Computed values

| Compound | Space group | Method | Remark | Result |
|---|---|---|---|---|
| RbAuTe | No. 194 | HSEsol | - | magnetic moment per formula unit 0.00 μB |
| SrPd₂Al₉ | No. 141 | DFT-r2SCAN | - | magnetic moment 0.00 μB per formula unit |
| NbMnSi | No. 189 | DFT-r2SCAN | - | total magnetic moment 0.00 μB per formula unit |
| NaNi₂TeO₆ | No. 1 | r²SCAN+rVV10 | - | net moment per formula unit 0.00 μB |
| Nb₂AlC MAX phase | No. 194 | DFT-PBEsol | - | magnetic moment 0.00 μB per formula unit |
| CaLaNiN2 | Cmcm | DFT-r2SCAN | - | total magnetic moment 0.48 μB per formula unit |
| MgRe₂Al | No. 99 | DFT-r2SCAN | - | net magnetisation 0.00 μB per formula unit |
| Mn₂FeGe₃ | No. 65 | DFT-HSE06 | - | magnetic moment 9.78 μB per formula unit |
| AlCo3Ge2 | P6/mmm | HSE03 | another spin order may be lower | total magnetic moment 1.38 μB/formula unit |
| Ca₂Ni₃Ru₃B₄ | No. 191 | DFT-r2SCAN | - | magnetic moment 0.00 μB per formula unit |
| YVCo₃C | No. 191 | DFT-PBE | - | net magnetisation 0.00 μB per formula unit |
| Cs₂AgSb | No. 63 | DFT-r2SCAN | - | net moment m per formula unit 0.00 μ_B |
| HoTlSe₂ | No. 166 | MGGAC | other calculations of this phase find no net moment | magnetic moment 3.99 μB/formula unit |
| Sr₂NiTeO₆ | No. 87 | DFT-PBE | not the ground state | net moment per formula unit 2.0 μB |
| PdPt2Ni5 | Cmmm | DFT-r2SCAN | another spin order may be lower | total magnetic moment per formula unit 5.18 μB |
| CoCu₃ | No. 65 | MS2 | another spin order may be lower | net magnetic moment 1.84 μB/formula unit |
| CaThO₃ | No. 161 | DFT-HSE06 | - | magnetic moment 0.00 μB/formula unit |
| Gd₃TlO | No. 221 | r²SCAN+rVV10 | - | net magnetic moment 0.00 μB/formula unit |
| Fe₂AuF₃ | No. 42 | r²SCAN+U | - | magnetic moment per formula unit 0.00 μB |
| LuPaZrO₆ | No. 15 | DFT-HSE06 | - | magnetic moment per formula unit 0.00 μB |
| Li₂Ag₃PuO₆ | No. 12 | DFT-r2SCAN | - | net moment per formula unit 1.00 μB |
| ErIrBe₄ | No. 216 | DFT-r2SCAN | 4f moments left out | net magnetic moment 0.00 μB per formula unit |
| Co₃Fe₂O₅(OH)₅ | No. 1 | r²SCAN+rVV10 | - | magnetic moment 0.00 μB/formula unit |
| CaLa₂PdAu₅In₃ | No. 119 | DFT-r2SCAN | - | magnetic moment per formula unit 0.00 μB |
| RbTm₅S₈ | No. 12 | r²SCAN+rVV10 | 4f moments left out | net moment per formula unit 0.00 μB |
| TlAgCd2Se4 | Pmn21 | r²SCAN+rVV10 | - | magnetic moment 0.00 μB/formula unit |
| Fe₂Co | No. 63 | DFT (LDA) | - | net moment 6.39 μB/formula unit |
| Cu₁₅Se₈ | No. 31 | DFT-r2SCAN | - | net moment 0.00 μB/formula unit |
| Ac₂O₂Se | No. 164 | r²SCAN+rVV10 | - | magnetic moment per formula unit 0.00 μB |
| TbB3O6 | Ibam | DFT-r2SCAN | 4f moments left out | total spin moment per formula unit 0.00 μB |
| La2GaAl2Sn | Imm2 | DFT-r2SCAN | - | magnetic moment per formula unit 0.00 μB |
| MgScZrN₃ | No. 12 | DFT-r2SCAN | - | net moment m per formula unit 0.00 μ_B |